Computed values

* AgCuAl2S4 (I-42m): PET-MAD-S 1.6 (machine-learned potential) C44 33.51 GPa, Poisson's ratio (Hill) 0.342, v_L (polycrystal) 5.465 km/s, transverse wave speed c_T in a polycrystalline solid 2.679 km/s, Debye characteristic temperature from elastic data 331.5 K
* trigonal Al4BGaSb6 (P3m1): r²SCAN C44 31.14 GPa, Poisson's ratio (Hill) 0.258, Vickers hardness predicted by an empirical model 5.120 GPa, v_L (polycrystal) 4.748 km/s, transverse wave speed c_T in a polycrystalline solid 2.713 km/s, Debye characteristic temperature from elastic data 297.0 K
* tetragonal Mg-Pd-Al compound Mg4PdAl (I422): EAM (force field) C44 26.74 GPa, Poisson's ratio (Hill) 0.429
* NdTeSe2O (P4/nmm): SevenNet-l3i5 (machine-learned potential) C44 14.06 GPa, Poisson's ratio (Hill) 0.337, v_L (polycrystal) 3.730 km/s, transverse wave speed c_T in a polycrystalline solid 1.849 km/s, Debye characteristic temperature from elastic data 215.2 K
* rhombohedral In3GaSb4 (indium gallium antimonide) (R-3m): PET-OMat-S (machine-learned potential) C44 26.95 GPa, Poisson's ratio (Hill) 0.406, v_L (polycrystal) 2.991 km/s, transverse wave speed c_T in a polycrystalline solid 1.191 km/s, Debye characteristic temperature from elastic data 132.7 K
* tetragonal Mg-V-Rh compound Mg3VRh4 (P4/mmm): MACE-MPA-0 (machine-learned potential) C44 73.21 GPa, Poisson's ratio (Hill) 0.299, v_L (polycrystal) 5.363 km/s, transverse wave speed c_T in a polycrystalline solid 2.870 km/s, Debye characteristic temperature from elastic data 390.1 K
* tetragonal Fe3Pt4Si (iron platinum silicide) (I4/mmm): PET-OMat-S (machine-learned potential) C44 74.23 GPa, Poisson's ratio (Hill) 0.333, v_L (polycrystal) 4.202 km/s, transverse wave speed c_T in a polycrystalline solid 2.104 km/s, Debye characteristic temperature from elastic data 292.0 K
* cubic Br3SbSr3 (Pm-3m): GGA-PBEsol C44 11.28 GPa, Poisson's ratio (Hill) 0.246, v_L (polycrystal) 3.583 km/s, transverse wave speed c_T in a polycrystalline solid 2.078 km/s, Debye characteristic temperature from elastic data 206.7 K
* tetragonal Cd4ZnTe5 (cadmium zinc telluride) (I-4m2): Stillinger-Weber (force field) C44 22.28 GPa, Poisson's ratio (Hill) 0.307, v_L (polycrystal) 3.484 km/s, transverse wave speed c_T in a polycrystalline solid 1.839 km/s, Debye characteristic temperature from elastic data 191.3 K
* trigonal AlGa7Se6Te2 (P3m1): PET-MAD-S 1.6+D3(BJ) (machine-learned potential) C44 9.28 GPa, Poisson's ratio (Hill) 0.243
* CaBi2O6 (P-31m): MACE-MPA-0 (machine-learned potential) C44 32.35 GPa, Poisson's ratio (Hill) 0.306, v_L (polycrystal) 4.393 km/s, transverse wave speed c_T in a polycrystalline solid 2.321 km/s, Debye characteristic temperature from elastic data 310.5 K
* rhombohedral Y-Mn-Zn compound YMn2Zn (R3m): PET-OMat-S (machine-learned potential) C44 36.37 GPa, Poisson's ratio (Hill) 0.260, v_L (polycrystal) 4.608 km/s, transverse wave speed c_T in a polycrystalline solid 2.624 km/s, Debye characteristic temperature from elastic data 327.8 K